Computed values

BeNiCoSi (P4_2/mmc)
functional: r2SCAN meta-GGA
magnetic moment: 0.26 μB/atom

hexagonal diamond Si
functional: DFT (PBEsol)
remark: doubtful: the gap is so narrow that the bands may be inverted
average electron effective mass: 0.27 m₀
measured: Si (phase not stated): electron mass = 0.19 m_e (lowest value of the anisotropic mass)

wurtzite ZnO (P63mc), +3.6% biaxial strain in the (0001) plane
functional: HSE06+D3(BJ)
calculated band gap Eg: 2.51 eV
measured: unstrained ZnO (P63mc): band gap = 3.37 eV (300 K)

ThPS (P4/nmm)
functional: r2SCAN meta-GGA
atomic volume: 21.6 Å³ per atom